According to r2SCAN+rVV10, the (110) face of Cu3VTe2Se2 (Cmm2) (remark: may be polar) has a surface energy per unit area of 0.69 J/m2.